Computed values

Task: estimate the r2SCAN meta-GGA result for Cr1 Ta4 W3 (space group #123).
Answer: states at Fermi level with spin-orbit coupling 0.75 per eV per atom and cohesive energy with spin-orbit coupling 7.08 eV/atom